PbWO5 (I4mm) by DFT (PBEsol) → conventional cell volume (Z = 2) 280.9 Å³
PbTiGe2O7 (C2) by r2SCAN meta-GGA → cell volume V 284.7 Å³, number of formula units Z 2
ordered In0.8Ga0.2P0.4As0.6 (Imm2) by DFT (PBE) → conventional cell volume 542.9 Å³, number of atoms in the cell 20, volume per atom 27.14 Å³
V2Pd3 (Cmcm) by DFT (PBEsol) → cell volume V (Z = 4) 276.2 Å³